[HSE] cubic Rb₂SrOsO₆ (space group Fm3̄m): cell volume V (Z = 4) = 649.2 Å³
[r²SCAN] PtPdNi2 (space group R3m): volume of the unit cell (hexagonal axes, Z = 3) = 158.8 Å³
[r²SCAN+rVV10] rhombohedral Na₄SrAs₂ (space group R3̄m): volume of the unit cell (hexagonal axes) = 525.6 Å³, number of formula units Z = 3
[PET-OMAD-S (machine-learned potential)] cubic Cd₃HgTe₄ (space group P4̄3m): cell volume = 274.8 Å³, number of formula units Z = 1